Computed values

We ran HSE06 + SOC on conduction electrons in monoclinic SrRh2(SeO3)4 (space group #10) and found that its 600 K Seebeck coefficient when doped to 1e+18 carriers per cubic centimeter is -748 μV/K, its 600 K Seebeck coefficient when doped to 1e+19 carriers per cubic centimeter is -550 μV/K, its 600 K Seebeck coefficient when doped to 1e+20 carriers per cubic centimeter is -355 μV/K and its 600 K Seebeck coefficient when doped to 1e+21 carriers per cubic centimeter is -172 μV/K.

When electrons in ZnSb2F8 (space group C2/m) is calculated with HSE06 + SOC, the 600 K Seebeck coefficient when doped to 1e+18 carriers per cubic centimeter is -723 μV/K, the 600 K Seebeck coefficient when doped to 1e+19 carriers per cubic centimeter is -525 μV/K, the 600 K Seebeck coefficient when doped to 1e+20 carriers per cubic centimeter is -330 μV/K and the 600 K Seebeck coefficient when doped to 1e+21 carriers per cubic centimeter is -154 μV/K.